First-principles data

ilmenite-type cadmium metastannate by r²SCAN → unit cell volume (hexagonal axes) 393.3 Å³, number of atoms in the cell 30, volume per atom 13.11 Å³
VIr in No. 51 by r²SCAN+SOC → unit cell volume 54.60 Å³, number of atoms in the cell 4
ordered GeSe0.75S0.25 in No. 2 by r²SCAN+rVV10 → unit cell volume (16 atoms) 368.5 Å³
HfPdCuIn in No. 216 by r²SCAN → unit cell volume (Z = 4) 269.2 Å³
Ca3AlO in Pm-3m by vdW-DF-C09 → unit cell volume 109.6 Å³, number of formula units Z 1
Y6Rh2AuTe3 in No. 12 by r²SCAN+rVV10 → unit cell volume 640.3 Å³, number of atoms in the cell 24, volume per atom 26.68 Å³
RbGaCuP2 in No. 115 by PET-MAD-S 1.6 (machine-learned potential) → unit cell volume 123.4 Å³, number of atoms in the cell 5
Tl2PdTeS in Pmc21 by r²SCAN+rVV10 → unit cell volume (10 atoms) 263.0 Å³
MnFe2Co2Ni7 in No. 47 by PET-OMat-S (machine-learned potential) → unit cell volume 133.0 Å³, number of formula units Z 1
ordered ScIn0.75Al0.25 in No. 123 by LDA → unit cell volume (8 atoms) 160.9 Å³
LiCa24Mg7O32 in No. 69 by r²SCAN0 → unit cell volume (Z = 4) 3226 Å³
Sn2SeTe in No. 166 by LDA → unit cell volume (hexagonal axes) 332.2 Å³, number of formula units Z 3
Pb4CGe3 in No. 115 by HSE → unit cell volume (Z = 1) 224.8 Å³, volume per atom 28.10 Å³
Ta2W2Cu in No. 139 by PET-OMat-S (machine-learned potential) → unit cell volume 162.0 Å³, number of atoms in the cell 10
Ba4ZnCuO6 in No. 12 by HSE → unit cell volume (Z = 2) 415.6 Å³, volume per atom 17.31 Å³
ordered Sc0.25In0.25Al0.5N in No. 156 by PET-OMat-S+D3(BJ) (machine-learned potential) → unit cell volume 101.2 Å³, number of atoms in the cell 8, volume per atom 12.65 Å³